Computed values

r2SCAN+rVV10 predicts that In1 Te2 Ti1 (space group P-3m1) has an interband ε2 (0.5 eV) of 39, an interband ε2 (0.75 eV) of 14, an interband ε2 (1 eV) of 6.8, an interband ε2 (1.25 eV) of 7.5, an interband ε2 (1.5 eV) of 8.2 and an interband ε2 (2 eV) of 12. DFT-r2SCAN predicts that Cu2 Ga1 Ni5 (space group I4/mmm) has an electrons per atom (filled shells, Ga 4p) of 2.6 and a band centre from the Fermi level (filled shells, Ga 4p) of -4.38 eV. r2SCAN+rVV10 gives Ac2MgAgSbAs2 (space group R3m) a density of 7.04 g/cm³, an energy above competing phases of 24 meV/atom and a cohesive energy of 4.22 eV/atom. DFT-r2SCAN gives Au1 Ba4 Pd3 (space group Pmm2) (remark: metallic, and in good metals electrons carry most of the heat) a bulk over shear modulus of 2.26, a longitudinal sound speed of 2.75 km/s, a transverse sound speed of 1.45 km/s, a mean sound speed of 1.62 km/s, a Debye temperature of 153 K and a minimum lattice thermal conductivity of 0.32 W/(m K). DFT-r2SCAN predicts that S3 Te1 V1 W1 (space group P3m1) (remark: doubtful: it includes the strain energy of another functional's geometry) has a formation energy of -0.73 eV per atom. vdW-DF-cx gives Pt1 Se2 Te2 V1 (space group P-3m1) a density of states within about 0.2 eV of the Fermi level of 0.545 states/eV per atom, a spin polarisation near the Fermi level of 63.83 % and a largest spin moment on one atom of 1.338 μB. DFT-r2SCAN predicts that Ni1 Si3 Zr2 (space group Fmmm) has a plasma frequency of 2.25 eV, a rms Fermi velocity of 4.16 ×10⁵ m/s, a resistivity times mean free path of 42.4 ×10⁻¹⁶ Ω m², a lowest plasma frequency of 1.93 eV, a highest plasma frequency of 2.40 eV and a resistivity times mean free path along best axis of 36.8 ×10⁻¹⁶ Ω m². r2SCAN+U predicts that hexagonal SrNiO3 (space group P63/mmc) has an elongation of the equilibrium shape of 2.45, a flatness of the equilibrium shape of 1, a share of the equilibrium shape on its main form of face of 71 %, a mean surface energy of the equilibrium shape of 0.93 J/m², a formation energy of a 5 nm particle of -1.755 eV per atom and a sphericity of the equilibrium shape of 0.84. DFT-r2SCAN gives Fe3Ni (space group I4/mmm) a magnetisation of 2.29 T and a spin polarisation at Fermi level of -64 %. DFT-r2SCAN predicts that ScInAl2 (space group P4/mmm) has an absorption of a small sphere in water (400 to 700 nm) of 10 μm²/μm³ and an absorption of a small sphere in water (700 to 1350 nm) of 4.4 μm²/μm³. DFT-r2SCAN predicts that MnCoP (space group Pnma) has a permittivity at 633 nm (ε1) of 5.5 and a permittivity at 633 nm (ε2) of 22. DD-RSH-CAM gives interstitial H in Ba2GeP2 (space group P21/c) (remark: further charges may be stable) a transition level above valence band (+1/-1) of 0.79 eV and a transition level below conduction band (+1/-1) of 0.23 eV. r2SCAN+rVV10 gives Bi6 Y5 Zr1 (space group C2/m) a states at Fermi level with spin-orbit coupling of 0.30 per eV per atom. DFT-HSE06 gives the (001) surface of ZnAl2Se2S2 (space group C2) (ending in half a plane of AlSe2 over ZnAlS2, from the bulk band edges) a surface ionization energy of 7.31 eV. DFT-r2SCAN gives Ga5 Ir1 La1 Pt1 (space group Imm2) a reflectance (450 nm) of 51 %, a reflectance (550 nm) of 55 %, a reflectance (633 nm) of 57 % and a reflectance (650 nm) of 57 %. PBE0 predicts that the Hf$_\text{Al}$-Si$_\text{Al}$ associate in α-Al$_{2}$O$_{3}$ has a binding energy (positive if they attract) (Hf_Al(+1) + Si_Al(+1) → Hf_Al–Si_Al(+2)) of -0.36 eV, a binding energy (positive if they attract) (Hf_Al(+1) + Si_Al(-1) → Hf_Al–Si_Al(0)) of 2.80 eV and a binding energy (positive if they attract) (Hf_Al(-1) + Si_Al(-1) → Hf_Al–Si_Al(-2)) of 2.25 eV. HSE06 with spin–orbit coupling predicts that valence-band holes in B12 Cs2 H12 (space group Fm-3) (remark: The holes are so heavy that they may hop rather than move in bands, which the calculation assumes) has a Seebeck coefficient at 300 K (doping 1e+18 per cm³) of 871 μV/K, a Seebeck coefficient at 300 K (doping 1e+19 per cm³) of 673 μV/K, a Seebeck coefficient at 300 K (doping 1e+20 per cm³) of 474 μV/K and a Seebeck coefficient at 300 K (doping 1e+21 per cm³) of 275 μV/K. PET-OMat-S (machine-learned potential) predicts that Ge2 Pd2 Y1 (space group I4/mmm) (+1% uniaxial strain along [100]) has a lowest optical phonon at the zone centre (negative if imaginary) of 75.98 cm⁻¹. DFT-r2SCAN predicts that La12YAl3 (space group P4/mmm) (remark: metallic, and in good metals electrons carry most of the heat) has a bulk over shear modulus of 1.75, a longitudinal sound speed of 3.24 km/s, a transverse sound speed of 1.84 km/s, a mean sound speed of 2.05 km/s, a Debye temperature of 192 K and a minimum lattice thermal conductivity of 0.38 W/(m K). DFT-r2SCAN gives As1 Cu6 S8 Sb1 (space group P-42m) a density of 4.62 g/cm³, an energy above competing phases of 21 meV/atom and a cohesive energy of 3.57 eV/atom. DFT-r2SCAN predicts that Br5 Cd1 Cl1 Rb1 Y1 (space group P1) (+2% uniaxial strain along [001]) has a static dielectric constant of 6.7. DFT-HSE06 predicts that Al1 Cu1 F7 Ga1 (space group Cc) has a calculated band gap of 3.40 eV. PBEsol+DMFT gives Cr1 Pd1 Pt1 Rh1 (space group P4mm) a largest lasting moment of a d shell in the paramagnet of 1.353 μB, a largest instantaneous moment of a d shell of 2.510 μB and a mass enhancement of the quasiparticles of 1.805. DFT-HSE06 gives Co$_\text{Ga}$ in Ba1 Ga2 Ge2 O8 (space group P2$_{1}$/c) (site 4e at 0.43 0.08 0.73) a transition level above valence band (+1/0) of 1.09 eV, a transition level below conduction band (+1/0) of 4.23 eV, a transition level above valence band (0/-1) of 3.22 eV and a transition level below conduction band (0/-1) of 2.10 eV. r2SCAN with spin–orbit coupling predicts that valence-band holes in 15R-ZnS has a Seebeck coefficient at 900 K (doping 1e+18 per cm³) of 721 μV/K, a Seebeck coefficient at 900 K (doping 1e+19 per cm³) of 523 μV/K, a Seebeck coefficient at 900 K (doping 1e+20 per cm³) of 327 μV/K and a Seebeck coefficient at 900 K (doping 1e+21 per cm³) of 150 μV/K. WC predicts that Al1 Ir1 Li1 Nb1 (space group P-42m) has a density of states within about 0.4 eV of the Fermi level of 0.254 states/eV per atom. r2SCAN shifted to the HSE06 gap predicts that PbMgTeO6 (space group P-31c) has a refractive index at long wavelengths of 2.15, an electronic permittivity of 4.61, a refractive index at 589 nm of 2.29, a birefringence at long wavelengths of 0.002, a birefringence at 589 nm of 0.028 and an onset of direct absorption at 1 per μm of 1.91 eV. r2SCAN+U gives Cr1 O7 Sb1 Sr3 (space group I4mm) (remark: has imaginary modes) a most imaginary phonon frequency of -122 cm-1, a highest phonon frequency of 856 cm-1 and a highest longitudinal phonon frequency at gamma of 801 cm-1. DFT-r2SCAN gives the (11-20) surface of YbMo6Se8 (space group R-3) (ending in half a plane of Se over half a plane of Se and Mo) a surface energy of 0.43 J/m². r2SCAN+rVV10 predicts that Ge1 La4 P2 Se1 (space group P2/m) has an elastic constant (C44) of 56.3 GPa, an elastic constant (C55) of 57.5 GPa, an elastic constant (C66) of 43.7 GPa, an elastic constant (C15) of -20.6 GPa, an elastic constant (C25) of 20.4 GPa and an elastic constant (C35) of -2.3 GPa. r2SCAN+rVV10 predicts that Cu1 K2 Nb1 S4 (space group Fddd) has an electrons per atom (filled shells, K 3p) of 6.0, a band centre from the valence band top (filled shells, K 3p) of -13.46 eV, an electrons per atom (filled shells, Cu 3d) of 9.7, a band centre from the valence band top (filled shells, Cu 3d) of -1.85 eV, an electrons per atom (filled shells, Nb 4d) of 4.0 and an electrons per atom (filled shells, S 3p) of 4.7. HISS predicts that Hf1 In1 Pd2 (space group P4/mmm) has a calculated band gap of 0.00 eV. In experiments on Hf1 In1 Pd2 (Heusler, Fm-3m), the band gap is 0 eV (a metal, no gap).